Formula	Space group	Case	Method	Remark	Surface electron affinity [eV]
LiAsSe2	C2/m	(110) surface, 16.3 Å film	DFT-r2SCAN	-	4.83
SnSSe	Cm, monoclinic	sheet, 2-layer-thick film	DFT-HSE06	doubtful	5.14
Sc2AlN3	I4/mmm, tetragonal	(001) slab, 6.5 Å thick layer	DFT-PBE	-	2.23
SnTi2ZrS8	P2, monoclinic	sheet, 2-layer-thick film	rev-vdW-DF2	doubtful: the cells may differ in a second way, such as a distortion that only some of them made, so their differences needn't come from the stated change	6.18
ZrGeO4	Cmmm, orthorhombic	(010) slab, 6.8 Å thick layer	HSE06@PBE	-	5.25
Ruddlesden-Popper Ba2SnO4	I4/mmm	(001) surface, 13.2 Å film	HSE06@PBE	-	0.94
tetragonal PbO	-	sheet, 2-layer-thick film	rev-vdW-DF2	-	2.48
ordered BiSbTe2.5Se0.5	Cm, monoclinic	(010) slab, 4.3 Å thick layer	DFT-PBE	-	3.48
ordered CdS0.5Se0.5	P4/mmm, tetragonal	(110) slab, 5.5 Å thick layer	revPBE	-	4.34
ScGeSbTe4	R3m, rhombohedral	sheet, 2-layer-thick film	rev-vdW-DF2	doubtful	4.62
β-GaAlO3	-	(100) slab, 5.9 Å thick layer	DFT (LDA)	-	4.41
CuNaSe	P4/nmm, tetragonal	(100) slab, 10.1 Å thick layer	DFT-r2SCAN	-	3.04